Calculated properties

parkerite-type Pd<sub>3</sub>Bi<sub>2</sub>Se<sub>2</sub>, +0.75% uniaxial deformation along [001] / DFT (r2SCAN) / largest Bi–ligand distance in the first coordination shell 3.067 Å / avg. transverse strain ε<sub>T</sub> -0.268 %